First-principles data

When Na6Ho8O12(O2)3 [P21/c] is calculated with r2SCAN, harmonic, the ratio of the lowest phonon gap's upper edge to its lower (1 if there is no gap) by r2SCAN is 1.34, the zero-point energy by r2SCAN is 54.6 meV per atom and the vibrational entropy at 298 K by r2SCAN is 752 J/(mol K).

We ran r2SCAN, harmonic on GaGeN₃Zn [P2₁] and found that its ratio of the lowest phonon gap's upper edge to its lower (1 if there is no gap) by r2SCAN is 1.37, its zero-point energy by r2SCAN is 77.6 meV per atom and its vibrational entropy at 298 K by r2SCAN is 99.6 J/(mol K).

When Ba2IrO3 [Immm] is calculated with r2SCAN, harmonic, the ratio of the lowest phonon gap's upper edge to its lower (1 if there is no gap) by r2SCAN is 1.02, the zero-point energy by r2SCAN is 45.4 meV per atom and the vibrational entropy at 298 K by r2SCAN is 172.2 J/(mol K).

When Ta₁₇Zn₅ [P2/m] is calculated with r2SCAN, harmonic, the ratio of the lowest phonon gap's upper edge to its lower (1 if there is no gap) by r2SCAN is 1, the zero-point energy by r2SCAN is 23.4 meV per atom and the vibrational entropy at 298 K by r2SCAN is 865 J/(mol K).

We ran r2SCAN, harmonic on HfGeC6 [P63mc] and found that its ratio of the lowest phonon gap's upper edge to its lower (1 if there is no gap) by r2SCAN is 1.02, its zero-point energy by r2SCAN is 91.9 meV per atom and its vibrational entropy at 298 K by r2SCAN is 178.4 J/(mol K).

When HgS₃Sn [Cmc2₁] is calculated with r2SCAN+rVV10, harmonic, the ratio of the lowest phonon gap's upper edge to its lower (1 if there is no gap) by r2SCAN is 1.06, the zero-point energy by r2SCAN is 33.7 meV per atom and the vibrational entropy at 298 K by r2SCAN is 179.0 J/(mol K).

We ran r2SCAN, harmonic on Lu₄O₉Sr₃ [R3] and found that its ratio of the lowest phonon gap's upper edge to its lower (1 if there is no gap) by r2SCAN is 1.04, its zero-point energy by r2SCAN is 50.9 meV per atom and its vibrational entropy at 298 K by r2SCAN is 406 J/(mol K).

We ran r2SCAN, harmonic on Sc2Au3Al5 [Cmc21] (element: Al) and found that its ratio of the lowest phonon gap's upper edge to its lower (1 if there is no gap) by r2SCAN is 1.15, its zero-point energy by r2SCAN is 36.4 meV per atom, its vibrational entropy at 298 K by r2SCAN is 310 J/(mol K), its mean frequency of Al's vibrations by r2SCAN is 260 cm⁻¹, its mean force constant of Al by r2SCAN is 114 N/m and its root-mean-square displacement of Al along one axis at 0 K by r2SCAN is 0.0525 Å.